Q: What does r2SCAN+U and HSE06 give for RbVBP2O8(OH) (P21/c)?
A: The electronic permittivity is 2.61, the ionic permittivity is 3.94, the refractive index is 1.62, the birefringence is 0.050, the reflectance below the gap is 0.055 and the electronic polarisability is 15.6 Å³ per formula unit.